crystal	symmetry	system	method	remark	result
Sr2CrO5	No. 12	-	r2SCAN+SOC	The undoped crystal's own electrons and holes change the coefficient by 10 μV/K or more up to 10¹⁹ per cm³ at 900 K, and the second set's often at heavier doping and lower temperature too. Those values hang on the gap, and on giving electrons and holes the same relaxation time. r2SCAN usually makes a gap too narrow. HSE06 gives these bands a gap of 2.13 eV	Seebeck coefficient S of the undoped material in its most conductive direction at 600 K 850 μV/K; Seebeck coefficient S of the undoped material in its most conductive direction at 900 K 601 μV/K; thermopower S at 600 K (undoped, direction of second-highest electrical conductivity) -335 μV/K; thermopower S at 900 K (undoped, direction of second-highest electrical conductivity) -275 μV/K; intrinsic thermopower along the third most conductive direction at 600 K -518 μV/K; intrinsic thermopower along the third most conductive direction at 900 K -392 μV/K
a-Ge–Te–Se–S (26 at.% Ge, 38 at.% Te, 18 at.% Se and 18 at.% S)	-	-	r2SCAN with HSE06's shift	a learned potential made the glass; this method failed a lab check: Tauc gap, between like materials	calculated E_Tauc 0.970 eV
AgZnNi2F8	C2/m	-	r2SCAN+U shifted to the HSE06 gap	-	calculated excess of the optical onset over the energy gap 0.08 eV; 589 nm absorption coefficient due to k-conserving transitions 0.00 per μm; η_max of an ideal 0.5 μm thick solar cell (direct transitions only) 13.4 %
SrMg3Sn2	C2/m	-	r2SCAN meta-GGA	-	unscreened free-electron (Drude) plasma energy 2.18 eV; smallest eigenvalue of the unscreened plasma frequency tensor 1.49 eV; lowest plasmon energy 11.54 eV; solar-weighted absorptance of an optically thick sample 47 %; T_lum (film thickness 10 nm) 17 %; width of the energy range where the principal components of Re ε differ in sign 0.00 eV
Y3Ni2Sn4	No. 12	-	r2SCAN meta-GGA	-	interband imaginary permittivity ε″ at 0.5 eV 61; interband imaginary permittivity ε″ at 0.75 eV 35; interband imaginary permittivity ε″ at 1 eV 26; interband imaginary permittivity ε″ at 1.25 eV 26; interband imaginary permittivity ε″ at 1.5 eV 22; interband imaginary permittivity ε″ at 2 eV 11
Sr2NiSn2	C2/m	-	r2SCAN meta-GGA	-	calculated band gap including spin-orbit coupling 0.00 eV
MgZrZn2(100) slab	No. 123	-	r2SCAN meta-GGA	on the ZrZn side of (100), next to Zr	r2SCAN activation energy for dissociation of adsorbed H2 0.14 eV; r2SCAN TS energy for H2 dissociation relative to the gas-phase molecule and clean surface -0.27 eV
Be4SiN4(130) slab	No. 8	-	r2SCAN meta-GGA	may be polar	surface formation energy 2.57 J/m²
K2CuBr3	No. 62	-	r2SCAN+rVV10	-	specific isochoric heat capacity c_v at T = 298 K 0.384 J g⁻¹ K⁻¹
Ba2PtGe3	Fmmm	-	r2SCAN meta-GGA	-	average Bader volume per Ba atom 27.7 Å3; average Bader volume per Pt atom 30.0 Å3; average Bader volume per Ge atom 25.9 Å3
Ba3MnTi2O9	No. 164	-	r2SCAN+U shifted to the HSE06 gap	-	direct absorption onset at α = 1 μm⁻¹ 3.09 eV; calculated excess of the optical onset over the energy gap 0.19 eV; direct absorption onset at α = 10 μm⁻¹ 3.23 eV; 589 nm absorption coefficient due to k-conserving transitions 0.00 per μm; η_max of an ideal 0.5 μm thick solar cell (direct transitions only) 3.4 %
interface between ScCu and AlGaN2(10-10)	-	-	r2SCAN meta-GGA	-	energy per unit interface area -1.06 J/m²
Hg0.6875Cd0.3125S0.5Te0.5/magnesium telluride heterostructure (substrate: Zn0.25Mg0.75Te(001))	-	-	HSE06+SOC	-	electron barrier from Hg0.6875Cd0.3125S0.5Te0.5 into MgTe 2.23 eV; hole barrier from Hg0.6875Cd0.3125S0.5Te0.5 into MgTe 0.565 eV; calculated bandgap of Hg0.6875Cd0.3125S0.5Te0.5 0.226 eV; calculated bandgap of MgTe 3.02 eV
chalcopyrite cadmium tin phosphide	-	-	AMSET without the carriers' screening of phonons (r2SCAN's bands fitted to HSE06's, with spin-orbit coupling)	-	polar optical phonon (POP) fraction of intrinsic hole scattering at 600 K 91 %; ratio of the maximum p-type power factor along the best axis to the worst-axis power factor at the same carrier concentration (AMSET, 600 K) 1.0; p-type PF_max (AMSET, best axis, 600 K) 41.4 μW/(cm K²); AMSET-predicted p-type electrical conductivity at a carrier density of 10¹⁹ cm⁻³ and T = 600 K 71 S/cm; hole mobility at p = 10¹⁹ cm⁻³ and 600 K (AMSET) 44 cm² V⁻¹ s⁻¹
a-Zr0.54Ta0.34Sc0.12Ox	-	-	r2SCAN with HSE06's shift	a learned potential made the glass	calculated E_Tauc 4.95 eV; n(633 nm) 2.146
LaNiAs2	No. 129	-	r2SCAN meta-GGA	-	real part of the relative permittivity at 633 nm -2.6; imaginary part of the dielectric function at 633 nm 12
MgHgCd2S4	I-42m	-	HSE06 hybrid DFT	-	calculated bandgap energy 2.21 eV
Ca5Si3	No. 140	negative charge carriers (e⁻)	HSE06+SOC	-	Seebeck coefficient α for a doping density of 1e+18/cm³ at 900 K -28 μV/K; Seebeck coefficient α for a doping density of 1e+19/cm³ at 900 K -29 μV/K; Seebeck coefficient α for a doping density of 1e+20/cm³ at 900 K -38 μV/K; Seebeck coefficient α for a doping density of 1e+21/cm³ at 900 K -59 μV/K
I4/mmm lanthanum oxytelluride (101)/I4/mmm OsAl2(101)	-	-	r2SCAN+rVV10	-	W_sep 1.83 J/m²; minimum interfacial distance 1.77 Å; dipole-induced potential shift at the interface -2.85 eV
Ti3NbFe4	No. 123	-	r2SCAN meta-GGA	-	EFG V_zz (Nb) 0.35 ×10²¹ V/m²; electric field gradient asymmetry η at the niobium nucleus 0.00; unsigned quadrupole coupling constant (QCC) of Nb 2.74 MHz; highest nuclear quadrupole resonance frequency of niobium 0.456 MHz
niobium titanium phosphate	No. 161	hole-type charge carriers	r2SCAN+SOC	The holes are so heavy that they may hop rather than move in bands, which the calculation assumes	Seebeck coefficient α for a doping density of 1e+18/cm³ at 900 K 829 μV/K; Seebeck coefficient α for a doping density of 1e+19/cm³ at 900 K 630 μV/K; Seebeck coefficient α for a doping density of 1e+20/cm³ at 900 K 432 μV/K; Seebeck coefficient α for a doping density of 1e+21/cm³ at 900 K 235 μV/K
Co4CuGa11	No. 10	-	r2SCAN meta-GGA	-	EFG V_zz (Cu) -8.43 ×10²¹ V/m²; electric field gradient asymmetry η at the copper nucleus 0.07; unsigned quadrupole coupling constant (QCC) of Cu 44.9 MHz; highest nuclear quadrupole resonance frequency of copper 22.4 MHz
MgMnVO3	P3m1	-	r2SCAN meta-GGA	-	average volume per atom 10.0 A^3/atom
Mg2AlSi2	No. 127	-	r2SCAN meta-GGA	-	unscreened free-electron (Drude) plasma energy 6.01 eV; smallest eigenvalue of the unscreened plasma frequency tensor 5.69 eV; lowest plasmon energy 1.80 eV; width of the transparent window on the high-energy side of the plasmon 0.00 eV; solar-weighted absorptance of an optically thick sample 36 %; T_lum (film thickness 10 nm) 10 %
InSb3Se6	P21/m	-	r2SCAN+rVV10	-	average Bader volume per In atom 16.6 Å3; average Bader volume per Sb atom 24.8 Å3; average Bader volume per Se atom 30.7 Å3
U2PS	No. 166	-	r2SCAN meta-GGA	-	magnitude of the U spin magnetic moment with spin-orbit coupling 2.06 μ_B; net spin moment with SOC 4.88 μB per formula unit
Sr2Zn2Ga3	No. 12	-	r2SCAN meta-GGA	-	calculated bandgap energy 0.00 eV
LaCoGe	No. 129	-	r2SCAN meta-GGA	-	vibrational contribution to the free energy at 50 K 26 meV atom⁻¹; vibrational contribution to the free energy at 100 K 22 meV atom⁻¹; vibrational contribution to the free energy at 200 K 1 meV atom⁻¹; vibrational contribution to the free energy at 298 K -32 meV atom⁻¹; vibrational contribution to the free energy at 600 K -175 meV atom⁻¹; vibrational contribution to the free energy at 1000 K -424 meV atom⁻¹
AgAuSe	No. 63	-	r2SCAN meta-GGA	-	bulk elastic modulus 35 GPa
MgRuRhGe	No. 216	-	r2SCAN meta-GGA	-	plasma energy 5.99 eV; v_F,rms 8.33 ×10⁵ m/s; ρ_0λ product 11.4 ×10⁻¹⁶ Ω m²
Fm-3m scandium monosulfide (100)/Fd-3m bismuth stannate (110)	-	-	r2SCAN+rVV10	this method failed a lab check: work of separation	W_sep 1.22 J/m²
HfMn3P2	C2/m	-	r2SCAN meta-GGA	-	D(E_F) 0.43 per eV per atom